- Ir₂ZrSi (#62): phonons alone in r2SCAN, at 300 K r2SCAN electron mean free path at room temperature 2.7 nm